Calculated properties

[DFT (r2SCAN)] Ir2La5Zn5 (C2/m, monoclinic): mean La Bader volume = 24.8 Å^3, mean Ir Bader volume = 27.5 Å^3, mean Zn Bader volume = 24.0 Å^3
[DFT (r2SCAN)] As4NiPd3Ti2Zr (Pm, monoclinic): mean Zr Bader volume = 13.4 Å^3, mean Ti Bader volume = 10.7 Å^3, mean Ni Bader volume = 12.8 Å^3, mean Pd Bader volume = 18.1 Å^3, mean As Bader volume = 20.5 Å^3
[DFT (r2SCAN)] CsF6HgRh (P312, trigonal): mean Cs Bader volume = 37.5 Å^3, mean Hg Bader volume = 20.2 Å^3, mean Rh Bader volume = 12.0 Å^3, mean F Bader volume = 15.9 Å^3
[DFT (r2SCAN)] Sr2MgRuO6 (R-3): mean Sr Bader volume = 15.7 Å^3, mean Mg Bader volume = 4.3 Å^3, mean Ru Bader volume = 8.9 Å^3, mean O Bader volume = 12.7 Å^3